Simulation summary

We ran r2SCAN meta-GGA on ErNiAl4 (space group Cmcm) and found that its interband ε2 (0.5 eV) is 58, its interband ε2 (0.75 eV) is 43, its interband ε2 (1 eV) is 33, its interband ε2 (1.25 eV) is 32, its interband ε2 (1.5 eV) is 32 and its interband ε2 (2 eV) is 24.
We ran r2SCAN meta-GGA on IrCr<sub>4</sub>Mo (space group No. 216) and found that its interband ε2 (0.5 eV) is 125, its interband ε2 (0.75 eV) is 87, its interband ε2 (1 eV) is 59, its interband ε2 (1.25 eV) is 55, its interband ε2 (1.5 eV) is 53 and its interband ε2 (2 eV) is 47.